At the HSEsol level, yttrium cobalt antimonide (Y<sub>2</sub>Co<sub>5</sub>Sb<sub>2</sub>) (P4/mmm) (remark: another spin order may be lower) shows a net moment per formula unit of 6.94 μB.

At the r2SCAN meta-GGA level, iron cobalt silicide (Fe<sub>3</sub>Co<sub>4</sub>Si) (P4/mmm) shows a net moment per formula unit of 15.64 μB.